Calculated properties

At the GGA-PBE level, V7Fe2Au2Ga (space group Pmmm) shows a volume of the conventional unit cell of 331.2 Å³ and a number of atoms in the cell of 24.

According to PET-OMat-S (machine-learned potential), CaMnRhAsP (space group Imm2) has a volume of the conventional unit cell (10 atoms) of 166.6 Å³.

According to PET-OMat-S (machine-learned potential), In5GaP2Bi4 (space group C2) has a unit-cell volume of 813.5 Å³ and a number of formula units Z of 2.

At the PET-OMAD-S (machine-learned potential) level, Ru₂CO (space group R3m) shows a unit cell volume (hexagonal axes) of 124.3 Å³, a number of atoms in the cell of 12 and a volume per atom of 10.36 Å³.

At the GGA-PBEsol level, MgZnSn2O6 (space group R3) shows a unit cell volume (hexagonal axes) of 341.5 Å³, a number of formula units Z of 3 and a volume per atom of 11.38 Å³.

According to PET-OMAD-S (machine-learned potential), InGa4BN6 (space group Cm) has a cell volume (24 atoms) of 265.4 Å³.

At the GGA-PBEsol level, Fe2Ni (space group P-3m1) shows a unit-cell volume (3 atoms) of 33.00 Å³.

At the r²SCAN level, TiVW₂N₂ (space group C222) shows a unit cell volume of 276.6 Å³ and a number of atoms in the cell of 24.

At the r2SCAN+rVV10 level, Sr2GaGeP (space group P21/m) shows a conventional cell volume (Z = 2) of 280.6 Å³.

According to r²SCAN, K2LiAlF6 (space group P4/mmm) has a volume of the unit cell (10 atoms) of 122.5 Å³ and a volume per atom of 12.25 Å³.

At the r2SCAN+D3 level, SiH5F3 (space group P1) shows a volume of the unit cell of 105.0 Å³ and a number of atoms in the cell of 9.

According to r²SCAN, CuZn2(PO4)2 (space group I4cm) has a unit cell volume (Z = 4) of 717.1 Å³.

According to GGA-PBE, Cd4SSe2Te (space group P3m1) has a cell volume of 240.9 Å³ and a number of formula units Z of 1.

At the HSEsol level, Cm₃CdO₄ (space group Pm-3m) (remark: not the ground state) shows a unit cell volume of 119.9 Å³, a number of atoms in the cell of 8 and a volume per atom of 14.99 Å³.

At the EAM (force field) level, FeCo2Ni5 (space group P2/m) shows a unit-cell volume of 88.31 Å³, a number of atoms in the cell of 8 and a volume per atom of 11.04 Å³.

According to r²SCAN, Ge₂ZrTiO₈ (space group Imm2) has a conventional cell volume of 252.0 Å³ and a number of formula units Z of 2.

At the SevenNet-l3i5 (machine-learned potential) level, Sr₃CaZn₄O₈ (space group Pm) shows a volume of the unit cell of 222.1 Å³ and a number of atoms in the cell of 16.

According to PET-OMAD-S (machine-learned potential), Zn₄SeSTe₂ (space group P-42m) has a unit-cell volume of 193.9 Å³ and a number of atoms in the cell of 8.

According to r²SCAN, dipotassium dimolybdate (space group P-1) has a unit-cell volume (22 atoms) of 351.8 Å³.

According to BLYP, FeB-type lanthanum monosilicide has a unit cell volume (8 atoms) of 217.0 Å³ and a volume per atom of 27.12 Å³.

According to GGA-PBEsol, BeWO4 (space group F-43m) has a volume of the conventional unit cell of 481.1 Å³, a number of formula units Z of 4 and a volume per atom of 20.05 Å³.

At the r2SCAN+U level, CrF3 (space group R-3c) shows a volume of the conventional unit cell (hexagonal axes) of 278.4 Å³ and a number of atoms in the cell of 24.

According to SevenNet-l3i5 (machine-learned potential), MnCoBi₂Sb₂ (space group Pm) has a conventional cell volume of 139.5 Å³ and a number of formula units Z of 1.

At the r²SCAN level, Ru₃CuAl₄ (space group Cmmm) shows a conventional cell volume of 212.1 Å³ and a number of atoms in the cell of 16.

At the r2SCAN+rVV10 level, AlSiS (space group R-3m) shows a unit-cell volume (hexagonal axes, Z = 6) of 385.7 Å³ and a volume per atom of 21.43 Å³.

According to SevenNet-0 (machine-learned potential), beta-carborundum has a unit cell volume of 83.93 Å³ and a number of formula units Z of 4.

According to PBE+D3, Ba₅In₄Te₄S₇ (space group Imm2) has a unit-cell volume (40 atoms) of 1246 Å³ and a volume per atom of 31.16 Å³.

According to vdW-DF3-opt2, B2 ruthenium monoaluminide (space group Pm-3m) has a unit-cell volume (2 atoms) of 26.68 Å³ and a volume per atom of 13.34 Å³.

At the r2SCAN+SOC level, Sc2Au2CuAg (space group I4/mmm) shows a unit cell volume of 419.0 Å³ and a number of atoms in the cell of 24.

According to r²SCAN, Tl₃Cr₄F₁₃ (space group I4/mmm) has a unit cell volume of 555.2 Å³ and a number of formula units Z of 2.

According to r2SCAN+rVV10, Cs₂CaEuSb₂ (space group P-4m2) has a cell volume V (6 atoms) of 263.6 Å³.

According to DFT-LDA, Zn₃As₂P₄ (space group P-43m) has a unit cell volume of 176.7 Å³ and a number of atoms in the cell of 9.